r²SCAN gives Sc₂RuSn₂ in C2/m, No. 12 a first-neighbor distance r(Ru–Sn) of 2.60 angstrom and a first-neighbor distance r(Sc–Ru) of 2.83 angstrom.